Within DFT-r2SCAN, Y2ScAgC (space group P4/mmm) is found to have a partial DOS of Y 4d states at EF per eV and Y atom of 0.94, a partial DOS of Sc 3d states at EF per eV and Sc atom of 0.63, a partial DOS of Ag 4d states at EF per eV and Ag atom of 0.069 and a partial DOS of C 2p states at EF per eV and C atom of 0.085. CuAmOS (space group P4/nmm) was studied in DFT-r2SCAN, where its Cu-site Vzz equals 0.59 ×10²¹ V/m², its ηQ(Cu) equals 0.00, its Cu quadrupolar coupling magnitude equals 3.15 MHz, its max. NQR freq. (Cu) equals 1.57 MHz, its O-site Vzz equals -0.14 ×10²¹ V/m² and its ηQ(O) equals 0.00. Within r2SCAN+rVV10 with HSE06 band edges, a Sb-on-Al antisite in Al4Sb3As (space group P-43m) (growth conditions most conducive to defect formation) (remark: further charges may be stable) is found to have an energy of formation for net charge +2 with the electron chemical potential at the VBM of 0.36 eV, an energy of formation for net charge +1 with the electron chemical potential at the VBM of 0.78 eV and an energy of formation for net charge 0 with the electron chemical potential at the VBM of 1.64 eV. Ni2Ir3Zn3 (space group Amm2) was studied in DFT-r2SCAN, where its V/N equals 13.2 Å³ per atom. Within DFT-r2SCAN, Ta8W2Ru (space group C2/m) is found to have a CIE L* of 81, a redness (a*) of 0.00, a CIELAB yellow-blue coordinate b* of 3 and a CIE 1976 a,b chroma of 3. Within a dielectric-dependent hybrid with spin–orbit coupling, the interface of BaTi0.75Ge0.25O3 with PbSn0.5Ti0.5O3 (substrate: PbSn0.5Ti0.5O3(001)) is found to have a valence band discontinuity ΔEv (positive if higher in BaTi0.75Ge0.25O3) of -0.657 eV, a theoretical bandgap of BaTi0.75Ge0.25O3 of 3.292 eV and a theoretical bandgap of PbSn0.5Ti0.5O3 of 3.298 eV. Within r2SCAN+rVV10, BiHfS3 (space group Pnma) is found to have a theoretical density of 5.80 g/cc. Interstitial Cu in SI2O6 (space group C2/c) was studied in r2SCAN+rVV10 with HSE06 band edges (remark: further charges may be stable), where its zero-phonon transition energy for hole capture by the q = +1 defect equals 1.57 eV, its Franck-Condon shift dFC for capture of a hole by a center of charge +1 equals 0.67 eV, its avg. phonon energy (h⁺ capture at q = +1) equals 46 meV, its HR factor S, lower limit (h⁺ capture, charge state +1) equals 14.6, its classical hole capture barrier (q = +1) equals 0.31 eV and its peak photon energy emitted if hole capture by the +1 charge state is radiative equals 0.90 eV. Mg8Pt2In (space group C2/m) was studied in DFT-r2SCAN, where its CIE L* equals 89, its redness (a*) equals 0.00, its CIELAB yellow-blue coordinate b* equals 4 and its CIE 1976 a,b chroma equals 4. AgNiAuF6 (space group P-31c) was studied in r2SCAN+U, where its number of 4d electrons per silver atom in filled states equals 9.8, its band center ε_4d − E_VBM of occupied Ag states equals -0.93 eV, its number of 3d electrons per nickel atom in filled states equals 8.1, its band center ε_3d − E_VBM of occupied Ni states equals -2.78 eV, its number of 5d electrons per gold atom in filled states equals 8.8 and its band center ε_5d − E_VBM of occupied Au states equals -3.77 eV. Within DFT-r2SCAN, Sc2Ni2Si (space group Immm) is found to have a G of 47 GPa and a Young's modulus (Y) of 126 GPa. Within DFT-r2SCAN, the (130) surface of Mg2Au3Al (space group Cmmm) (ending in Au over Au and Mg2Al) is found to have a work function φ of 4.66 eV.